First-principles data

| Formula | Space group | Case | Method | Remark | Result |
|---|---|---|---|---|---|
| monoclinic Ag2O3Te | P21/c | V_Te, in equilibrium with the competing phases the host would decompose into | r²SCAN with HSE06 band edges | further charges may be stable | defect formation energy ΔH_D,q (q = +1, E_F = E_V) 2.76 eV; defect formation energy ΔH_D,q (q = 0, E_F = E_V) 3.45 eV; defect formation energy ΔH_D,q (q = -2, E_F = E_V) 6.10 eV; defect formation energy ΔH_D,q (q = -3, E_F = E_V) 7.79 eV; defect formation energy ΔH_D,q (q = -4, E_F = E_V) 9.86 eV |
| HgCdS2 | Pna21 | Li on Cd's site, in the growth that favours it most | r²SCAN+rVV10 with HSE06 band edges | - | defect formation energy ΔH_D,q (q = +1, E_F = E_V) 0.74 eV; defect formation energy ΔH_D,q (q = -1, E_F = E_V) 1.07 eV |
| hexagonal Li3P | - | V_P, at the defect's most favorable μ limit | r²SCAN with HSE06 band edges | further charges may be stable | defect formation energy ΔH_D,q (q = +3, E_F = E_V) -0.75 eV; defect formation energy ΔH_D,q (q = +2, E_F = E_V) -1.13 eV; defect formation energy ΔH_D,q (q = +1, E_F = E_V) -0.65 eV; defect formation energy ΔH_D,q (q = 0, E_F = E_V) 0.61 eV |
| HgCdTeSe | R3m | Se vacancy, in the growth that favours it most | r²SCAN+rVV10 with HSE06 band edges | further charges may be stable | defect formation energy ΔH_D,q (q = +2, E_F = E_V) 1.19 eV; defect formation energy ΔH_D,q (q = 0, E_F = E_V) 1.14 eV |
| trigonal ordered Ba0.5Sr0.5ZnOSe | P3m1 | V_O, Wyckoff 1c, x = 2/3, y = 1/3, z = 0.45, under growth conditions that most favour this defect | r²SCAN with HSE06 band edges | further charges may be stable | defect formation energy ΔH_D,q (q = +2, E_F = E_V) -1.71 eV; defect formation energy ΔH_D,q (q = +1, E_F = E_V) -0.29 eV; defect formation energy ΔH_D,q (q = 0, E_F = E_V) 1.47 eV |
| Zn3BeSe4 | P-43m | Li on Zn's site, in the growth that favours it most | r²SCAN with HSE06 band edges | further charges may be stable | defect formation energy ΔH_D,q (q = 0, E_F = E_V) 1.02 eV; defect formation energy ΔH_D,q (q = -1, E_F = E_V) 1.26 eV |
| 2H-MoS2 | P63/mmc | Sb on S's site, in the growth that favours it most | r²SCAN+rVV10 with HSE06 band edges | - | defect formation energy ΔH_D,q (q = 0, E_F = E_V) 1.31 eV; defect formation energy ΔH_D,q (q = -1, E_F = E_V) 1.40 eV |
| orthorhombic AgMgO4V | Pnma | Mg_Ag, in equilibrium with the competing phases the host would decompose into | r²SCAN with HSE06 band edges | further charges may be stable | defect formation energy ΔH_D,q (q = +1, E_F = E_V) -0.77 eV; defect formation energy ΔH_D,q (q = 0, E_F = E_V) 2.23 eV |
| monoclinic ordered Mg0.5Cd0.5O | Cm | In_Cd, 2a (0.51, 0, 0.51), allowed μ_i giving the lowest defect ΔH_f | r²SCAN with HSE06 band edges | - | defect formation energy ΔH_D,q (q = +1, E_F = E_V) -2.28 eV; defect formation energy ΔH_D,q (q = 0, E_F = E_V) 0.07 eV |
| orthorhombic perovskite BaO3Ti | - | Ti_i, at the defect's most favorable μ limit | r²SCAN with HSE06 band edges | further charges may be stable; By its imaginary polar vibration the perfect crystal would distort at 0 K, and these numbers are for the undistorted form | defect formation energy ΔH_D,q (q = +4, E_F = E_V) -7.87 eV; defect formation energy ΔH_D,q (q = +3, E_F = E_V) -5.51 eV |
| triclinic Ca4O19P6 | P-1 | S_O, 2i site at (0.18, 0.97, 0.44), under the growth conditions most favorable for the defect | r²SCAN with HSE06 band edges | - | defect formation energy ΔH_D,q (q = +2, E_F = E_V) -1.43 eV; defect formation energy ΔH_D,q (q = +1, E_F = E_V) -0.49 eV; defect formation energy ΔH_D,q (q = 0, E_F = E_V) 0.92 eV; defect formation energy ΔH_D,q (q = -2, E_F = E_V) 10.14 eV |
| orthorhombic BeTe2Zn | Pmn21 | Al_Zn, at the defect's most favorable μ limit | r²SCAN+rVV10 with HSE06 band edges | - | defect formation energy ΔH_D,q (q = +1, E_F = E_V) -0.72 eV; defect formation energy ΔH_D,q (q = 0, E_F = E_V) 1.65 eV; defect formation energy ΔH_D,q (q = -1, E_F = E_V) 3.71 eV |
| monoclinic ordered Sr0.2Ca0.8O | C2/m | V_Sr, at the defect's most favorable μ limit | r²SCAN with HSE06 band edges | - | defect formation energy ΔH_D,q (q = +2, E_F = E_V) 3.48 eV; defect formation energy ΔH_D,q (q = +1, E_F = E_V) 3.62 eV; defect formation energy ΔH_D,q (q = -1, E_F = E_V) 4.13 eV; defect formation energy ΔH_D,q (q = -2, E_F = E_V) 5.45 eV |
| Rb2SrThS4 | P2/m | Ba on Rb's site, site 1e at 0.5 0.5 0, in the growth that favours it most | r²SCAN+rVV10 with HSE06 band edges | further charges may be stable | defect formation energy ΔH_D,q (q = +1, E_F = E_V) -2.64 eV; defect formation energy ΔH_D,q (q = 0, E_F = E_V) 0.26 eV |
| rutile O2Sn | P42/mnm | Ga_Sn, at the defect's most favorable μ limit | r²SCAN with HSE06 band edges | further charges may be stable | defect formation energy ΔH_D,q (q = +1, E_F = E_V) 2.16 eV; defect formation energy ΔH_D,q (q = 0, E_F = E_V) 2.14 eV; defect formation energy ΔH_D,q (q = -1, E_F = E_V) 3.06 eV |
| LN-type O3TiZn | - | V_O, at the defect's most favorable μ limit | r²SCAN with HSE06 band edges | - | defect formation energy ΔH_D,q (q = +2, E_F = E_V) -4.35 eV; defect formation energy ΔH_D,q (q = +1, E_F = E_V) -0.95 eV; defect formation energy ΔH_D,q (q = 0, E_F = E_V) 2.17 eV; defect formation energy ΔH_D,q (q = -1, E_F = E_V) 6.55 eV |